At the r2SCAN with HSE06 band edges level, a Cl_O center in Mg3TeO6 (R-3) (Wyckoff position 18f (0.03, 0.2, 0.4)) shows a (+/0) charge transition level above the VBM of 4.18 eV, a (+/0) charge transition level below the CBM of 0.92 eV, a (0/-) charge transition level above the VBM of 4.29 eV and a (0/-) charge transition level below the CBM of 0.80 eV.

At the DFT (r2SCAN) level, Rb2BeH4 (Pnma) shows a n(Rb 4p) per atom summed over filled states of 6.0, a rubidium 4p band centre (filled states only, valence band top at zero) of -9.50 eV, a n(H 1s) per atom summed over filled states of 1.2 and a hydrogen 1s band centre (filled states only, valence band top at zero) of -0.95 eV.

At the GW (G0W0 from r2SCAN) level, BiRhS (P213) shows a spectral weight of the quasiparticle peak at the VBM of 0.75 and a Z_CBM of 0.74.

According to DFT (r2SCAN), AlPt4Mg2Y (R-3m) (remark: metallic, and in good metals electrons carry most of the heat) has a ratio of bulk modulus to shear modulus of 3.71, a longitudinal speed of sound of 3.79 km s⁻¹, a transverse wave speed c_T of 1.69 km s⁻¹, a mean sound velocity v_m of 1.90 km s⁻¹, a Debye temperature of 221 K and a minimum phonon thermal conductivity of 0.60 W/m·K.

At the DFT (r2SCAN) level, Hf15CaO31 (P1) shows a cell volume per atom of 11.5 Å^3/atom.

According to DFT (r2SCAN), Y6S5 (C2/m) has a superconducting gap parameter Δ of 0.035 meV, a London penetration depth λ_L of 82 nm, a coherence length of 1700 nm, a phonon-enhanced Sommerfeld coefficient of 15 mJ/(K² mol of formula units), a density of states at the Fermi level for both spins of 0.42 per eV per atom and a Drude plasma energy of 2.8 eV.

According to DFT (r2SCAN), Al3Ga2AgMg3 (P-62m) has a heat of formation of -0.13 eV atom⁻¹.

At the DFT-PBEsol level, AgMg2GaS4 (I-42m) shows a cell volume per atom of 21.7 Å^3/atom.